DFT results

We ran r2SCAN+U on triclinic Ag₆CoF₁₂ (silver cobalt fluoride) in #2 and found that its elastic constant (C44) is 15.4 GPa, its elastic constant (C55) is 15.6 GPa, its elastic constant (C66) is 13.8 GPa, its elastic constant (C14) is 6.0 GPa, its elastic constant (C15) is 8.0 GPa and its elastic constant (C16) is 2.0 GPa.
We ran r²SCAN on Nd2Fe2O3Se2 in I4/mmm (at 600 K) and found that its cubic forces at classical thermal displacements percent of harmonic is 26, its four phonon percent of heat carrying phonons scattering is 24 and its tunnelling percent of conductivity is 12.
When a Pm atom occupying a Ga lattice site (PmGa) in rhombohedral GaAlF₆ (gallium aluminum fluoride) in #148 (under the most favorable growth conditions for the defect) is calculated with r2SCAN with HSE06 band edges (remark: further charges may be stable), the formation energy with Fermi level in mid gap is 1.67 eV.
We ran r²SCAN on the GaN–a-Be₀.₅Lu₀.₅O₁.₀₇N₀.₁₂ interface (remark: a learned potential made the glass) and found that its insulator density is 7.385 g/cm³ and its insulator's optical permittivity is 3.603.
When monoclinic CuNpO₄ (copper neptunium oxide) in #14 is calculated with r²SCAN, the mean electron effective mass is 2.40 m_e.
When rhombohedral Li₂AgScF₆ (lithium silver scandium fluoride) in #146 is calculated with r²SCAN, the hole mass (in the ab plane) is 12 m_e.
We ran r²SCAN on monoclinic RbYW₂O₈ and found that its energy above hull is 0.0 meV/atom, its cohesive energy is 6.40 eV/atom, its density is 6.94 g/cm³ and its formation energy with spin-orbit coupling is -2.765 eV/atom.
We ran HSEsol on triclinic KAg₁₅Cd₈Si₈Se₂₄S₈ in #1 (non-spin-polarized) and found that its computed band gap is 1.45 eV.